Simulation summary

Q: What does r²SCAN give for HoMoC2 in Pnma?
A: The interband ε2 at 0.5 eV is 53, the interband ε2 at 0.75 eV is 34, the interband ε2 at 1 eV is 19, the interband ε2 at 1.25 eV is 14, the interband ε2 at 1.5 eV is 19 and the interband ε2 at 2 eV is 19.

Q: What does r²SCAN give for Zr2CrZn in P4/mmm?
A: The volume-normalized absorption cross section of a small nanosphere in water (400–700 nm) is 13 μm²/μm³ and the volume-normalized absorption cross section of a small nanosphere in water (700–1350 nm) is 4.6 μm²/μm³.

Task: estimate the r²SCAN result for LaAu3 in P63/mmc.
Answer: formation energy from the elements -0.74 eV atom⁻¹

Task: estimate the r²SCAN result for Mo2GaC in R3m.
Answer: bulk elastic modulus 210 GPa

Q: What does r2SCAN+rVV10 give for Fm-3m TiN(100) on R3c Ag3AsS3(11-20) (remark: this method failed a lab check: work of separation)?
A: The ideal work of separation is 0.854 J m⁻².

Q: What does HSE give for C on O's site in Cu2O in Pn-3m?
A: The ZPL (e⁻ capture at q = 0) is 1.13 eV, the Franck-Condon shift dFC for capture of an electron by a center of charge 0 is 0.12 eV, the mean phonon energy Eph for capture of an electron by the 0 charge state is 33 meV, the Huang–Rhys factor (lower bound) for electron capture in the 0 charge state is 3.7, the classical NMP barrier (e⁻ capture, initial charge state 0) is 2.15 eV and the photoluminescence peak energy for radiative recombination of a conduction-band electron with the defect in charge state 0 is 1.02 eV.

Task: estimate the r²SCAN result for Mg3CoPd2In3 in P-62m.
Answer: d ln μ/d ln V of the magnetic moment μ 2.62 and bulk modulus (K) 79.0 GPa

Q: What does r²SCAN give for Cu2ZnSiTeS3 in Cm?
A: The average on-site harmonic force constant for copper is 65 N/m, the average on-site harmonic force constant for zinc is 90 N/m, the average on-site harmonic force constant for silicon is 242 N/m, the average on-site harmonic force constant for tellurium is 160 N/m and the average on-site harmonic force constant for sulfur is 158 N/m.

Task: estimate the r²SCAN result for Al2GeO4F2 in Pnma.
Answer: Raman shift Δν̃ of the most intense peak 876 cm^-1, area percentage of the strongest Raman peak 36, scattering efficiency of the strongest Raman-active phonon 48 ×10⁻⁹ per cm per sr, total Raman scattering efficiency S 130 ×10⁻⁹ per cm per sr and Tr(ε∞)/3 2.75

Task: estimate the r²SCAN result for MgPd6In8 in R-3.
Answer: ħω_p (intraband, unscreened) 5.24 eV, minimum unscreened ħω_p over polarizations 4.74 eV, lowest plasmon frequency 12.12 eV, localized surface plasmon resonance quality factor −ε1/ε2 at 633 nm 0.06, solar absorptance of an opaque sample 38 % and daylight transmittance of a 10 nm film 24 %

Q: What does r²SCAN give for amorphous Ga28Sb12Se60 (remark: a learned potential made the glass)?
A: The εs is 15.805.

Q: What does r²SCAN give for Ag2CuSbS4 in I-42m?
A: The bulk modulus divided by modulus of rigidity is 3.47, the longitudinal wave velocity is 4.16 km/s, the S-wave velocity VS is 1.90 km/s, the mean acoustic wave velocity is 2.14 km/s, the Debye temperature θD is 226 K and the κph,min is 0.56 W m⁻¹ K⁻¹.

Q: What does r²SCAN give for La2YRhAl3Si2 in Amm2?
A: The rhodium electric field gradient (Vzz) is -2.80 ×10²¹ V/m², the rhodium electric field gradient (EFG) asymmetry parameter is 0.19, the silicon electric field gradient (Vzz) is -4.23 ×10²¹ V/m² and the silicon electric field gradient (EFG) asymmetry parameter is 0.35.

Q: What does PET-OMAD-S (machine-learned potential) give for Al3PAsSb in P3m1?
A: The bulk elastic modulus is 64 GPa.

Q: What does r2SCAN+rVV10 give for NbSeF9 in R3?
A: The calculated energy gap is 5.81 eV.

Q: What does GGA-PBEsol give for La4In2O in I4/mmm?
A: The density of states N(E) averaged over approximately EF ± 0.2 eV is 0.871 states/eV per atom, the polycrystalline shear modulus in the Voigt-Reuss-Hill approximation is 17.60 GPa, the isotropic Young's modulus in the Voigt–Reuss–Hill (VRH) scheme is 47.85 GPa, the single-crystal elastic constant C11 is 108.9 GPa, the single-crystal elastic constant C12 is 38.45 GPa and the single-crystal elastic constant C13 is 40.67 GPa.

Task: estimate the r²SCAN result for MgHf2N3 in P63/mmc.
Answer: ratio of the second-largest to the largest principal plasma energy 1, fraction of incident solar radiation absorbed by a flat surface 61 %, localized surface plasmon resonance quality factor −ε1/ε2 at 555 nm 0.00, 555 nm reflectivity 12 % and polarization contrast in reflectance at 555 nm 6 points

Q: What does r²SCAN give for Sc4AuGeC2 in P-6m2?
A: The mean Bader effective charge QB of Sc is 1.67 e, the mean Bader effective charge QB of Au is -1.10 e, the mean Bader effective charge QB of Ge is -1.21 e and the mean Bader effective charge QB of C is -2.20 e.

Task: estimate the GW (G₀W₀@HSE06) result for CoRhF6 in P-1.
Answer: calculated smallest direct gap 1.61 eV, Z factor at the valence band edge 0.62 and quasiparticle weight at the conduction band minimum 0.71

Q: What does HSE give for Tl5V3Cl12 in P-62m?
A: The calculated band gap in one spin channel is 3.50 eV.

Q: What does r2SCAN+U give for CrIrF6 in R-3?
A: The average on-site harmonic force constant for chromium is 417 N/m, the average on-site harmonic force constant for iridium is 616 N/m and the average on-site harmonic force constant for fluorine is 171 N/m.

Task: estimate the AMSET without the carriers' screening of phonons (r2SCAN's bands fitted to HSE06's, with spin-orbit coupling) result for In2Te2S in Imm2.
Answer: AMSET-calculated electron mobility μe at 600 K 91 cm2/V·s, AMSET power factor at 600 K and optimal electron doping 14.8 μW/(cm K²), AMSET thermopower at n = 10¹⁹ cm⁻³ and T = 600 K -195 μV/K, ZT at optimal n-type doping (T = 600 K, assumed κL) 0.29, μe (AMSET, 600 K, second-best axis) 96 cm2/V·s and polar optical phonon scattering rate of electrons in the pure crystal at 600 K 93.4 per ps

Q: What does r²SCAN give for La15GdO24 in C2?
A: The modulus of rigidity (G) is 43.2 GPa, the Young's modulus of elasticity is 116 GPa, the Poisson ratio (ν) is 0.34, the ρ_calc is 5.97 g/cm3, the bulk modulus (K) is 120 GPa and the universal anisotropy index (5G_V/GR + KV/KR − 6) is 0.17.

Task: estimate the r²SCAN result for Y2Mn4Ga3C3 in C2.
Answer: Mn–C nearest-neighbor distance 1.94 Å, Y–C nearest-neighbor distance 2.38 Å and shortest Ga–Ga bond length 2.68 Å

Q: What does N12 give for LuCu2O4 in I41/a (remark: doubtful: it includes the strain energy of another functional's geometry)?
A: The formation energy from the elements is -1.58 eV atom⁻¹.

Task: estimate the HSE result for HoOCl in P4/nmm (remark: without spin-orbit coupling).
Answer: electron Fermi-surface complexity factor calculated with the HSE06 hybrid functional 1, minimum eigenvalue of the electron effective mass tensor at the HSE06 level 0.43 m_0, HSE06 electron effective mass along the heaviest direction 0.65 m_0, smallest HSE06-calculated vertical energy difference between the electron band and the next band near the CB edge 0.15 eV, assured Nv*K* for electrons (HSE06) 1 and assured conduction-band density of states effective mass at the HSE06 level 0.49 m_0

Q: What does r2SCAN + spin-orbit coupling give for TiFe2Zn in P4/mmm?
A: The spin magnetization μ₀M is 0.63 T.

Task: estimate the MS-B86bl result for ScZrRh2 in Fm-3m.
Answer: density of states N(E) averaged over approximately EF ± 0.4 eV 0.739 states/eV per atom

Task: estimate the r2SCAN+rVV10 shifted to the HSE06 gap result for C10H14ClN3O2 in Cc.
Answer: energy at which direct absorption first reaches 1 per micrometre 3.55 eV, calculated E_onset − Eg 0.04 eV, energy at which direct absorption first reaches 10 per micrometre 3.69 eV, direct-transition absorption coefficient α(589 nm) 0.00 per μm and ideal solar cell efficiency for a 0.5 μm thick absorber with direct absorption only 1.1 %

Task: estimate the HISS+SOC result for SrLa2S2F4 in I4/mmm.
Answer: softest optical mode frequency at q = 0 (negative if unstable) 75.27 cm^-1

Q: What does DD-RSH-CAM give for iron incorporated on the erbium sublattice in CsErCdTe3 in Cmcm (remark: 4f levels left out)?
A: The (0/−) thermodynamic transition level above the valence band edge is 0.35 eV and the (0/−) thermodynamic transition level below the conduction band edge is 2.21 eV.

Task: estimate the r²SCAN result for CaLa8Co2 in C2/m.
Answer: interband ε2 at 3 eV 12 and interband ε2 at 5 eV 4.0